At the r²SCAN+rVV10 level, Cu(C2SO4F3)2·4H2O (P-1) shows a magnetic moment per atom of 0.0 μ_B/atom.
According to r²SCAN+rVV10, LaPtBi2 (P4/nmm) has a ρλ along the worst axis of 29.8 ×10⁻¹⁶ Ω m².